Computed values

DFT-r2SCAN run on Ca3In2O6 [Pbam] finished: magnetic moment = 0.00 μB per formula unit